crystal  space group  method  wire-grid ER (248 nm) [dB]  optical transmittance of the wire grid at a wavelength of 248 nm [%]
Hf4TiSnC4  P63mc  Meep, on r2SCAN  32.0  44